| formula | space group | method | result |
|---|---|---|---|
| Sr2Au6Sn | C2/m | DFT-PBEsol | unit cell volume 400.3 Å³; number of formula units Z 2; volume per atom 22.24 Å³ |
| Al5In2As6Sb | R3m | DFT-PBEsol | unit cell volume (hexagonal axes) 1053 Å³; number of atoms in the cell 42; volume per atom 25.07 Å³ |